At the r2SCAN+U, with independent particles level, Ni4LiO8 (C2/m, No. 12) (gap: own, wavelength: 365, period: 100, width: 30, height: 150) shows a refractive index n of the film at 365 nm of 2.71 and an extinction coefficient κ of the film at a wavelength of 365 nm of 2.48.